Simulation summary

CoGeS4 [P1] | r²SCAN+rVV10 | cell volume: 1446 Å³ | number of atoms in the cell: 78
ordered Cs0.5Rb0.5LiTe [P4mm] | HSE06 | volume of the unit cell: 205.2 Å³ | number of atoms in the cell: 6
TaOIBr [C2/m] | r²SCAN+rVV10 | volume of the unit cell: 391.7 Å³ | number of atoms in the cell: 16
Sn2BiSbS5 [Cmc21] | r²SCAN | unit cell volume (36 atoms): 966.7 Å³ | volume per atom: 26.85 Å³
Ba3WS6 [Fm-3m] | GGA-PBEsol | cell volume V (40 atoms): 1121 Å³
LuScSi [I4/mmm] | r²SCAN | unit cell volume (Z = 4): 261.2 Å³ | volume per atom: 21.77 Å³
Rb2MgTe2 [Ibam] | r²SCAN+rVV10 | cell volume: 803.2 Å³ | number of atoms in the cell: 20
AlBAs2 [Pmn2_1] | r²SCAN+D3(BJ)+SOC | unit cell volume: 142.0 Å³ | number of formula units Z: 2
SiO2 [I4_1/amd] | revPBE | cell volume V (12 atoms): 106.5 Å³
YZn3Al4 [P4/mmm] | GGA-PBEsol | conventional cell volume (Z = 1): 141.4 Å³
Zr4IrCu [Cmmm] | r²SCAN | cell volume V: 231.8 Å³ | number of formula units Z: 2
MgSc2B6 [P6/mmm] | GGA-PBEsol | cell volume (9 atoms): 87.37 Å³ | volume per atom: 9.708 Å³
NiSnSb2 [P-1] | r²SCAN | unit cell volume (16 atoms): 381.6 Å³
Tl2MoO6 [P-1] | r²SCAN | cell volume (18 atoms): 238.1 Å³
Nb5Zn [P4/mmm] | r²SCAN | volume of the conventional unit cell: 103.9 Å³ | number of formula units Z: 1 | volume per atom: 17.32 Å³
CsRbSn2O3 [R-3m] | GGA-PBEsol | unit cell volume (hexagonal axes, Z = 3): 513.7 Å³
NiTi2O5 [Cmcm] | r²SCAN+U | unit cell volume: 362.9 Å³ | number of atoms in the cell: 32
TlV3O8 [P21/m] | r²SCAN | volume of the conventional unit cell: 338.6 Å³ | number of formula units Z: 2
Ca4Mg [I4/m] | HSE06 | volume of the conventional unit cell (Z = 2): 393.5 Å³
HfZrGa2 [C2] | r²SCAN | conventional cell volume (32 atoms): 600.3 Å³
CsPr3Ru6Ir2Si6As2 [P-4m2] | r²SCAN | volume of the conventional unit cell: 385.6 Å³ | number of formula units Z: 1
Fe3Ir4 [I4/mmm] | r²SCAN | unit cell volume: 187.3 Å³ | number of atoms in the cell: 14
CoNiSi2 [Pmn2_1] | LDA | volume of the unit cell (8 atoms): 91.03 Å³
Sc3As2 [R-3m] | GGA-PBEsol | cell volume (hexagonal axes): 651.5 Å³ | number of atoms in the cell: 30
ordered Na0.8Li0.2F [I4/mmm] | PET-MAD-S 1.6 (machine-learned potential) | volume of the conventional unit cell (20 atoms): 229.7 Å³
PdSc2O4 [P2_1/c] | r²SCAN | unit-cell volume: 162.0 Å³ | number of formula units Z: 2
Ba2HfReO6 [P4/mmm] | SCAN | cell volume: 137.3 Å³ | number of atoms in the cell: 10
chalcopyrite MgGeAs2 | WC | volume of the unit cell: 404.3 Å³ | number of formula units Z: 4
RhIr4 [I4/m] | r²SCAN | cell volume V: 141.0 Å³ | number of formula units Z: 2 | volume per atom: 14.10 Å³
ordered NbMoS0.5Se3.5 [P3m1] | PBE+D3(BJ) | unit cell volume: 241.0 Å³ | number of atoms in the cell: 12 | volume per atom: 20.09 Å³
Cu2ZnSiTe4 [Ama2] | GGA-PBEsol | cell volume V (Z = 4): 830.0 Å³
B20 CoSi [P213] | GGA-PBEsol | unit cell volume: 84.40 Å³ | number of atoms in the cell: 8 | volume per atom: 10.55 Å³